Computed values

DFT-r2SCAN gives ScHfFeRu (P4mm, No. 99) a DOS at the Fermi level of 0.79 per eV per atom.